When CdC₂O₄·3H₂O (P-1, #2) is calculated with r2SCAN+rVV10, the effective mass of electrons in the layer plane is 6.2 m_e, the m*_DOS (electrons) is 11 m_e, the 300 K effective density of conduction-band states N_C is 9.2e+20 per cm³, the energy difference between the first and second conduction bands is 0.07 eV, the hole effective mass is 6.0 m_e and the in-plane effective mass of holes is 4.6 m_e.
We ran DFT-r2SCAN on CrPd₁₄Te (chromium palladium telluride) (P4/mmm, #123) and found that its electronic density of states at the Fermi level N(E_F) is 1.15 per eV per atom.
When Cs₂CoSe₂ (cesium cobalt selenide) (Ibam, #72) is calculated with r2SCAN+rVV10, the E_form is -1.02 eV per atom.
We ran DFT-PBEsol on MgO (magnesium oxide) (P3m1, #156) (shear strain of +1.2% between the [1-100] and [11-20] directions) and found that its static dielectric constant ε_0 is 6.0. As measured, unstrained MgO (phase not stated) has a static permittivity of 9.7 (single crystal, 77 K).
When Bi₅Ir₂O₁₂ (bismuth iridium oxide) (C2/m, #12) is calculated with DFT-HSE06, the electron effective mass along the lightest direction is 0.49 m_e, the conduction-band effective mass along the heaviest axis is 7.5 m_e, the m*_DOS (electrons) is 2.9 m_e, the 300 K effective density of conduction-band states N_C is 1.2e+20 per cm³, the hole effective mass is 0.77 m_e and the effective mass of holes m_h along the lowest-mass direction is 0.42 m_e.
When pure-silica ZSM-23 (SiO₂) (Pmmn, #59) is calculated with DFT-r2SCAN, the m*_DOS (electrons) is 0.63 m_e, the 300 K effective density of conduction-band states N_C is 1.3e+19 per cm³, the energy difference between the first and second conduction bands is 0.05 eV, the hole effective mass is 2.9 m_e, the hole density-of-states effective mass is 5.3 m_e and the valence band effective density of states N_v at 300 K is 3e+20 per cm³.
We ran DFT-r2SCAN on intermetallic Ti₅In₂Sn (I4/mmm, #139) and found that its cell parameter a is 4.161 angstrom, its unit cell dimension c is 17.05 angstrom, its mass density is 6.613 g/cm3, its ⟨d_NN⟩ is 2.931 angstrom and its min. internuclear distance is 2.927 angstrom.
When intermetallic BaPd₅Sn₃ (Cmcm, #63) is calculated with DFT-r2SCAN, the shear modulus is 22 GPa and the modulus of elasticity is 62 GPa.
When intermetallic La₃In₂Al₄ (C2/m, #12) is calculated with DFT-r2SCAN, the elastic tensor component C11 is 114 GPa, the elastic tensor component C12 is 36.0 GPa, the elastic tensor component C13 is 25.1 GPa, the elastic tensor component C22 is 146 GPa, the elastic tensor component C23 is 36.1 GPa and the elastic tensor component C33 is 124 GPa.
We ran DFT-r2SCAN on Y₂Rh₅SnB₂ (yttrium rhodium tin boride) (P4/mbm, #127) and found that its abs(C_Q) for B is 0.451 MHz and its maximum boron nuclear quadrupole resonance (NQR) frequency is 0.235 MHz.
When Hf2FeCo3 (R-3m) is calculated with DFT-r2SCAN, the cell volume per atom is 13.9 Å³ per atom.
When CaH4C4O6 (C2221) (at 300 K) is calculated with DFT-r2SCAN, the constant-volume heat capacity is 2.12 MJ/(m³ K).